First-principles data

BiAsTe3 in Fdd2
functional: r2SCAN+rVV10
density: 6.57 g/cm³
formation energy with respect to competing phases: 20 meV atom⁻¹
energy of cohesion: 2.74 eV per atom

P4/nmm AgLaOS(001) on P21 Te2O5(100)
functional: r2SCAN+rVV10
work of separation: 1.15 J/m^2
closest atomic contact across the interface: 2.16 Å
interface dipole: -3.25 eV

Ti2Pd2Cu2InAl in P-4m2
functional: r2SCAN
mean Bader charge on titanium atoms: 1.42 e
mean Bader charge on palladium atoms: -1.58 e
mean Bader charge on copper atoms: -0.66 e
mean Bader charge on indium atoms: 0.12 e
mean Bader charge on aluminum atoms: 1.51 e

Pnma MoO3(100) on Fm-3m MgO(100)
functional: r2SCAN+rVV10
work of separation: 0.363 J/m^2
closest atomic contact across the interface: 2.38 Å
interface dipole: 1.68 eV

HfAu9 in C2/m
functional: r2SCAN
L*: 81
CIELAB a*: 3
yellowness (b*): 3
CIELAB chroma C*: 4

hexagonal BaGeTeO₆ in P6̄c2, #188, H interstitial defect (Hᵢ)
functional: r2SCAN with HSE06 band edges
remark: further charges may be stable
ε(1+/1-) − Ev: 4.03 eV
Ec − ε(1+/1-): 0.92 eV

Fe2PtAl3 in P4/mmm
functional: LDA
N(E) within ~0.4 eV of EF: 0.783 states/eV per atom
spin polarization near EF: -14.03 %
maximum local spin moment: 0.168 μ_B

Sr2Zn2O2TeS in P3m1
functional: r2SCAN
averaged Sr self-IFC: 106 N/m
averaged Zn self-IFC: 125 N/m
averaged O self-IFC: 148 N/m
averaged Te self-IFC: 114 N/m
averaged S self-IFC: 86 N/m

CoPtPdNi5 in P4/mmm, +1% uniaxial strain along [110]
functional: PBEsol
N(E) within ~0.2 eV of EF: 1.415 states/eV per atom
spin polarization near EF: -69.38 %
maximum local spin moment: 1.868 μ_B
elastic strain energy: 0.796 meV atom⁻¹
applied uniaxial stress (σ > 0 for tension): 2.241 GPa

tetragonal TiMn₂Si in P4/mmm, #123
functional: r2SCAN
V/N: 12.6 Å³ per atom

ε-Ni₃N, dilute Y at the Ni position (Y_Ni)
functional: r2SCAN
remark: with a chemical potential of 0.0 eV for the replaced atom
dissolution energy from the elemental solute: -0.61 eV

rhombohedral AuAg₂Ba in R3̄m, #166
functional: r2SCAN
ħω_p: 4.59 eV
r.m.s. Fermi speed: 7.33 ×10⁵ m/s
ρλ: 18.2 ×10⁻¹⁶ Ω m²
lowest free-carrier plasma energy: 3.10 eV
ħω_p (max): 5.18 eV
ρλ product along the best axis: 14.7 ×10⁻¹⁶ Ω m²

Sc4AuGa12 in Im-3m
functional: r2SCAN
modulus of rigidity: 44.8 GPa
elastic modulus (E): 115 GPa
Poisson's ratio (μ): 0.29
density: 6.84 g/cm³
B: 90.4 GPa
AU: 0.00

triclinic Ir₂ScAgO₆ in P1̄, #2
functional: r2SCAN
formation enthalpy: -1.54 eV per atom

P-62m TaN(10-10) on I4/mcm Nb5Si3(101)
functional: r2SCAN+rVV10
work of separation: 4.95 J/m^2
closest atomic contact across the interface: 2.12 Å
contact potential difference Φ(TaN) − Φ(Nb₅Si₃): -0.12 eV

tetragonal Na₂GeN₂ in I4/mmm, #139
functional: HSEsol
lowest Γ-point phonon frequency excluding acoustic modes (imaginary reported as negative): 96.70 cm^-1

cubic NbGe in P2₁3, #198
functional: r2SCAN
imaginary part of the dielectric constant due to interband transitions at 3 eV: 14
imaginary part of the dielectric constant due to interband transitions at 5 eV: 12

F-43m ZnSe(110) on Pn-3m Ag2O(110)
functional: r2SCAN+rVV10 with HSE06 band edges
valence band lineup (ZnSe measured from Ag₂O): 0.23 eV
conduction band lineup (ZnSe measured from Ag₂O): 1.55 eV

tetragonal Zr₂Si in I4/mcm, #140
functional: r2SCAN
absorption cross section per unit volume of a small sphere in water from 400 to 700 nm: 14 μm²/μm³
absorption cross section per unit volume of a small sphere in water from 700 to 1350 nm: 4.8 μm²/μm³

monoclinic C₁₀H₈N₂O₈ in P2₁/c, #14
functional: r2SCAN+rVV10
shortest H–O distance: 0.98 Å
shortest C–H distance: 1.09 Å
shortest C–O distance: 1.21 Å
shortest O–N distance: 1.36 Å
shortest C–C distance: 1.39 Å

tetragonal Co₅Mn₂Ti in I4/mmm, #139
functional: r2SCAN
bulk modulus B0: 147 GPa

orthorhombic Ga₂BaO₃S (1 0 0) surface in Imm2, #44
functional: r2SCAN
specific surface energy: 0.92 J/m^2

Ia-3 Sc2O3(110) on Fm-3m K2Se(110)
functional: r2SCAN+rVV10 with HSE06 band edges
valence band lineup (Sc₂O₃ measured from K₂Se): -1.71 eV
conduction band lineup (Sc₂O₃ measured from K₂Se): 1.02 eV

hexagonal Ba₃BO₃As in P6₃/mmc, #194
functional: Boltzmann equation in r2SCAN+rVV10
proportion of κ_lat due to interband phonon tunnelling at 300 K (r2SCAN with vdW interactions): 6.83 %
ratio of largest to smallest principal lattice thermal conductivity at 300 K from the phonon Boltzmann equation at the r²SCAN level: 1.37
300 K lattice thermal conductivity (LTC) in the lowest-κ direction from r2SCAN Boltzmann transport calculations: 1.53 W m-1 K-1
r2SCAN+vdW average phonon linewidth-to-frequency ratio at 300 K: 3.1 %
average κL at 300 K (BTE, r2SCAN): 1.91 W m-1 K-1

orthorhombic TiAgScSe₄ in Imma, #74
functional: r2SCAN
V/N: 23.8 Å³ per atom

orthorhombic PtPd₃Fe₄ in Pmma, #51
functional: r2SCAN + SOC
Pt orbital moment for magnetization along the b axis: 0.087 μ_B

monoclinic SbSeCl₉ in P2₁/m, #11
functional: r2SCAN+rVV10
V/N: 26.9 Å³ per atom

Ni5In in Cmmm, (100) surface, 5.5 Å film
functional: LDA
remark: doubtful: it includes the strain energy of another functional's geometry
specific surface energy: 2.33 J/m^2

tetragonal ZnLi₂At₄ in I4̄2m, #121
functional: r2SCAN+rVV10
energy offset between the first and second valence bands: 0.00 eV

4H-GaSe
functional: r2SCAN
no: 2.719
nc: 2.384
lab value: GaSe (phase not stated): refractive index 2.993 (at 632.8 nm, in the basal plane), refractive index 2.54 (single crystal, at 1152.3 nm, along c)

cubic NbTiSrNaO₆ in F4̄3m, #216
functional: BEEF-vdW
remark: without LO-TO splitting
maximum zone-center phonon frequency (no LO-TO splitting): 848 cm^-1

tetragonal ZnRuZr₆ in I4/mmm, #139
functional: r2SCAN
unscreened intraband plasma energy: 3.12 eV
minimum unscreened plasma energy over polarizations: 2.62 eV
lowest volume plasmon energy Ep: 9.95 eV
−ε1/ε2 at 633 nm: 0.19
absorptance averaged over the solar spectrum in the opaque limit: 37 %
visible transmittance T_vis at a film thickness of 10 nm: 20 %